stibnite (antimony(III) sulfide), +4.5% biaxial strain in the (001) plane; DFT-LDA; total energy per atom referenced to zero strain 19.28 meV/atom; average in-plane stress (tensile positive) 2.804 GPa
stannite CZGeSe, +5.4% shear strain between [001] and [100]; DFT (PBEsol); total energy per atom referenced to zero strain 7.826 meV/atom; shear stress σ_s 2.172 GPa
tetragonal ordered Sn0.625Si0.375 in P-4m2, +2.25% shear strain between [110] and [001]; MACE-MPA-0 (machine-learned potential); total energy per atom referenced to zero strain 0.878 meV/atom; shear stress σ_s 0.437 GPa
tetragonal TiCdK2O4 in I-4, +2.25% shear strain between [001] and [110]; DFT (PBEsol); total energy per atom referenced to zero strain 0.641 meV/atom; shear stress σ_s 0.528 GPa
monoclinic Ca5SrO6 in C2/m, -0.5% biaxial strain in the (001) plane; DFT (PBEsol); total energy per atom referenced to zero strain 0.514 meV/atom; average in-plane stress (tensile positive) -1.176 GPa
tetragonal Ga2Mn2YC in P4/mmm, -1% uniaxial strain along [100]; MACE-MPA-0 (machine-learned potential); total energy per atom referenced to zero strain 0.958 meV/atom; σ_uniaxial (tensile > 0) -2.131 GPa
rhombohedral Al7P2As3Bi2 in R3m, +1.6% biaxial strain in the (0001) plane; r2SCAN meta-GGA; total energy per atom referenced to zero strain 5.459 meV/atom; average in-plane stress (tensile positive) 2.229 GPa
cubic RhTiAs in F-43m, +1% uniaxial strain along [111]; MACE-MPA-0 (machine-learned potential); total energy per atom referenced to zero strain 0.679 meV/atom; σ_uniaxial (tensile > 0) 1.262 GPa
tetragonal GaAs (gallium monoarsenide) in P42/mnm, +1.2% biaxial strain in the (001) plane; r2SCAN+D4; total energy per atom referenced to zero strain 2.914 meV/atom; average in-plane stress (tensile positive) 1.600 GPa
S in Pnnm, +2.4% biaxial strain in the (010) plane; rev-vdW-DF2; total energy per atom referenced to zero strain 1.448 meV/atom; average in-plane stress (tensile positive) 0.451 GPa
tetragonal ordered Mg0.5Hg0.5Se in P-4m2, +1.2% biaxial strain in the (001) plane; WC; total energy per atom referenced to zero strain 0.895 meV/atom; average in-plane stress (tensile positive) 0.455 GPa
L12 GaFe3, +2% uniaxial strain along [110]; MACE-MPA-0 (machine-learned potential); total energy per atom referenced to zero strain 1.354 meV/atom; σ_uniaxial (tensile > 0) 1.568 GPa
In2NP in P3m1, +0.75% biaxial strain in the (0001) plane; HSE06 hybrid DFT; total energy per atom referenced to zero strain 1.131 meV/atom; average in-plane stress (tensile positive) 1.210 GPa
güggenite (Cu2MgO3), +6.75% shear strain between [001] and [010]; PET-MAD-S 1.6 (machine-learned potential); total energy per atom referenced to zero strain 5.500 meV/atom; shear stress σ_s 2.617 GPa
4H-ZnS in P63mc, +2.4% uniaxial strain along [11-20]; AM05; total energy per atom referenced to zero strain 3.149 meV/atom; σ_uniaxial (tensile > 0) 2.206 GPa
chalcopyrite zinc tin diarsenide, -0.75% biaxial strain in the (001) plane; PET-OMat-S (machine-learned potential); total energy per atom referenced to zero strain 0.664 meV/atom; average in-plane stress (tensile positive) -0.551 GPa
tungstenite (tungsten(IV) sulfide) in P63/mmc, +1.5% biaxial strain in the (0001) plane; vdW-DF3-opt2; total energy per atom referenced to zero strain 6.665 meV/atom; average in-plane stress (tensile positive) 4.191 GPa
tetragonal Au2BaO4 in I41/a, -1.2% uniaxial strain along [001]; BEEF-vdW; total energy per atom referenced to zero strain 1.070 meV/atom; σ_uniaxial (tensile > 0) -1.726 GPa
trigonal ordered In0.25Ga0.75P0.75Sb0.25 in P3m1, +1.6% biaxial strain in the (11-20) plane, other dimensions held; PET-OMat-S (machine-learned potential); total energy per atom referenced to zero strain 5.486 meV/atom; average in-plane stress (tensile positive) 2.167 GPa
tetragonal ordered CoGa0.8Al0.2 in P4/mmm, -0.75% uniaxial strain along [110]; PET-OMat-S (machine-learned potential); total energy per atom referenced to zero strain 0.361 meV/atom; σ_uniaxial (tensile > 0) -1.281 GPa
trigonal Hf2N2S in P-3m1, +1.5% uniaxial strain along [0001]; N12; total energy per atom referenced to zero strain 2.024 meV/atom; σ_uniaxial (tensile > 0) 3.473 GPa
monoclinic ordered NiSi0.25Ge0.75 in Pm, +3% biaxial strain in the (010) plane; r2SCAN meta-GGA (remark: doubtful); total energy per atom referenced to zero strain 10.69 meV/atom
monoclinic ordered Mg0.8Zn0.2Se0.2Te0.8 in Cm, +1.5% biaxial strain in the (001) plane; SevenNet-l3i5+D3(BJ) (machine-learned potential); total energy per atom referenced to zero strain 2.142 meV/atom; average in-plane stress (tensile positive) 0.743 GPa
W4Se5S3 in Cm, -1.5% uniaxial strain along [010]; rev-vdW-DF2; total energy per atom referenced to zero strain 2.943 meV/atom; σ_uniaxial (tensile > 0) -3.170 GPa
cooperite (platinous sulfide), -1.5% uniaxial strain along [100], other dimensions held; DFT (PBEsol); total energy per atom referenced to zero strain 3.207 meV/atom; σ_uniaxial (tensile > 0) -3.288 GPa
monoclinic Y6P3TeS2 in C2/m, +2.25% shear strain between [100] and [010]; PET-OMAD-S (machine-learned potential); total energy per atom referenced to zero strain 1.856 meV/atom; shear stress σ_s 1.190 GPa
MnFeCo4Ga2 in R3m, +3.6% biaxial strain in the (11-20) plane; MACE-MPA-0 (machine-learned potential); total energy per atom referenced to zero strain 30.63 meV/atom; average in-plane stress (tensile positive) 10.52 GPa
FeCo8 in I4/mmm, -1.6% uniaxial strain along [100]; MEAM (force field); total energy per atom referenced to zero strain 2.244 meV/atom; σ_uniaxial (tensile > 0) -4.101 GPa
Ag2AlAsS4 in P1, +0.8% biaxial strain in the (001) plane; PET-MAD-S 1.6 (machine-learned potential); total energy per atom referenced to zero strain 0.434 meV/atom; average in-plane stress (tensile positive) 0.326 GPa
orthorhombic PdSrH4 in Immm, +4.5% shear strain between [001] and [100]; r2SCAN+rVV10; total energy per atom referenced to zero strain 0.880 meV/atom; shear stress σ_s 0.513 GPa
zinc blende magnesium selenide in F-43m, +0.75% biaxial strain in the (111) plane; DFT (PBEsol); total energy per atom referenced to zero strain 0.724 meV/atom; average in-plane stress (tensile positive) 0.614 GPa
SnGe4Se5 in Immm, +2% uniaxial strain along [001], other dimensions held; SOGGA11; total energy per atom referenced to zero strain 3.369 meV/atom; σ_uniaxial (tensile > 0) 2.740 GPa